| formula | symmetry | functional | result |
|---|---|---|---|
| triclinic C₉H₁₀Br₃NO | P1̄ | r2SCAN+rVV10 | elastic constant (C44) 8.0 GPa; elastic constant (C55) 11.2 GPa; elastic constant (C66) 7.5 GPa; elastic constant (C14) -1.2 GPa; elastic constant (C15) -2.7 GPa; elastic constant (C16) 0.8 GPa |
| Mo2Sb3 | C2/m | r2SCAN | elastic constant (C44) 66.2 GPa; elastic constant (C55) 73.9 GPa; elastic constant (C66) 90.3 GPa; elastic constant (C15) 33.2 GPa; elastic constant (C25) -16.3 GPa; elastic constant (C35) 0.6 GPa |
| triclinic C₂₅H₂₈O₄ | P1 | r2SCAN+rVV10 | elastic constant (C44) 7.7 GPa; elastic constant (C55) 3.5 GPa; elastic constant (C66) 5.1 GPa; elastic constant (C14) 0.3 GPa; elastic constant (C15) 0.8 GPa; elastic constant (C16) -0.8 GPa |
| triclinic C₅H₄CdN₁₀ | P1̄ | r2SCAN+rVV10 | elastic constant (C45) 2.7 GPa; elastic constant (C46) 2.1 GPa; elastic constant (C56) -0.8 GPa |